Ca2PdV2O8 (P-1) by r²SCAN+rVV10 → net moment per formula unit 0.00 μB
MnSnSb<sub>2</sub>O<sub>8</sub> (#65) by DFT (r2SCAN) (remark: not the ground state) → net moment per formula unit 4.92 μB